According to r2SCAN meta-GGA, Li2BaMg2Si2 (R-3m, no. 166) has a threshold photon energy ħω_ib for interband absorption of 0.89 eV, an absorptance averaged over the solar spectrum in the opaque limit of 57 %, a visible transmittance T_vis at a film thickness of 10 nm of 30 %, a bandwidth of hyperbolic dispersion of 0.00 eV and a mean interband ε″ (800–2500 nm) of 6.1.
At the r2SCAN meta-GGA level, CaAu2P4 (Fddd, no. 70) shows a threshold photon energy ħω_ib for interband absorption of 0.65 eV, an absorptance averaged over the solar spectrum in the opaque limit of 64 %, a visible transmittance T_vis at a film thickness of 10 nm of 36 %, a bandwidth of hyperbolic dispersion of 0.00 eV and a mean interband ε″ (800–2500 nm) of 1.5.
At the r2SCAN meta-GGA level, Sr3Ta2O2N4 (I4/mmm) shows a threshold photon energy ħω_ib for interband absorption of 1.28 eV, an absorptance averaged over the solar spectrum in the opaque limit of 76 %, a visible transmittance T_vis at a film thickness of 10 nm of 71 %, a bandwidth of hyperbolic dispersion of 0.05 eV and a mean interband ε″ (800–2500 nm) of 0.80.
At the r2SCAN meta-GGA level, CaSnGe (P3m1, no. 156) shows a threshold photon energy ħω_ib for interband absorption of 0.53 eV, an absorptance averaged over the solar spectrum in the opaque limit of 54 %, a visible transmittance T_vis at a film thickness of 10 nm of 18 %, a bandwidth of hyperbolic dispersion of 0.00 eV and a mean interband ε″ (800–2500 nm) of 6.8.